With PET-OMat-S (machine-learned potential), we obtain for the Ti-Mn-Ga compound TiMnGa2 (Cmmm, No. 65) a cell volume of 238.2 Å³, a number of formula units Z of 4 and a volume per atom of 14.88 Å³.

With hybrid DFT (HSE06), we obtain for Ca5Al6V4O24 (I4122) a volume of the conventional unit cell of 1785 Å³, a number of formula units Z of 4 and a volume per atom of 11.44 Å³.

With DFT (r2SCAN), we obtain for TiSn3Ge4O16 (P2, No. 3) a unit cell volume (24 atoms) of 246.0 Å³.

Calculations on lanthanum gold sulfide (LaAuS2) (Pnnm, No. 58) with MACE-MPA-0 (machine-learned potential) yield a unit cell volume (Z = 2) of 206.6 Å³.

Calculations on scandium manganese silicide (ScMn2Si2) (I4/mmm, No. 139) with DFT (r2SCAN) yield a unit cell volume (Z = 2) of 147.0 Å³.

With HSE06+D3, we obtain for GaOCl (Pca21, No. 29) a unit cell volume (12 atoms) of 235.1 Å³ and a volume per atom of 19.59 Å³.

Calculations on the La-Zn-Sn compound La2Zn5Sn3 (P-4m2, No. 115) with DFT (r2SCAN) yield a unit-cell volume (Z = 1) of 228.1 Å³.

With BLYP, we obtain for Ba4Ge3S9Cl2 (P63, No. 173) a cell volume V of 1137 Å³, a number of atoms in the cell of 36 and a volume per atom of 31.57 Å³.

Calculations on the La-Ni-Zn compound La2Ni2Zn (C2/m, No. 12) with DFT (PBEsol) yield a cell volume of 195.5 Å³ and a number of formula units Z of 2.

Calculations on the Ca-Au-Bi compound Ca4Au3Bi (R-3m, No. 166) with hybrid DFT (HSE06) yield a cell volume (hexagonal axes) of 634.3 Å³ and a number of atoms in the cell of 24.

With DFT (PBEsol), we obtain for scandium aluminum tantalum oxide (ScAlTa2O8) (Imm2, No. 44) a unit cell volume of 265.0 Å³ and a number of formula units Z of 2.

With GFN1-xTB (tight binding), we obtain for nickel silicide (NiSi) (P63/mmc, No. 194) a cell volume V of 56.69 Å³, a number of formula units Z of 2 and a volume per atom of 14.17 Å³.

With DFT (PBEsol), we obtain for the Ti-Nb-Al compound Ti2NbAl3 (P-3m1, No. 164) a volume of the unit cell of 96.32 Å³ and a number of formula units Z of 1.

Calculations on the Mn-Fe-Al compound MnFeAl2 (Fm-3m, No. 225) with DFT (PBEsol) yield a conventional cell volume (16 atoms) of 192.0 Å³.

Calculations on the Ca-Au compound CaAu5 (F-43m, No. 216) with r2SCAN+rVV10 yield a conventional cell volume (Z = 4) of 468.5 Å³.

With AM05, we obtain for Pb2RuTaO6 (Pmm2) a unit cell volume (Z = 1) of 128.1 Å³ and a volume per atom of 12.81 Å³.

With DFT-LDA, we obtain for InGaPSb (P3m1) a volume of the unit cell (4 atoms) of 104.9 Å³ and a volume per atom of 26.22 Å³.

With vdW-DF-C09, we obtain for ordered Si0.375Ge0.625 (R3m, No. 160) a cell volume (hexagonal axes, 24 atoms) of 535.9 Å³.

Calculations on tungsten cobalt boride (WCo2B4) (Immm, No. 71) with DFT (r2SCAN) yield a cell volume of 113.7 Å³, a number of atoms in the cell of 14 and a volume per atom of 8.120 Å³.

Calculations on Ga3BAs4 (P-43m, No. 215) with DFT (PBE) yield a unit-cell volume of 167.9 Å³, a number of formula units Z of 1 and a volume per atom of 20.99 Å³.

With rMS-RPBEl, we obtain for ruthenium aluminum silicide (Ru2AlSi2) (P-3m1, No. 164) a cell volume (5 atoms) of 72.09 Å³.

Calculations on the Ta-Pb compound Ta5Pb (Cmmm, No. 65) with rVV10 yield a unit-cell volume (12 atoms) of 234.6 Å³.

Calculations on MgCdZn2Te4 (R3m) with r2SCAN-L yield a conventional cell volume (hexagonal axes) of 757.7 Å³, a number of formula units Z of 3 and a volume per atom of 31.57 Å³.

Calculations on AlPTe3Se (P1, No. 1) with optB88-vdW yield a conventional cell volume (6 atoms) of 186.8 Å³ and a volume per atom of 31.14 Å³.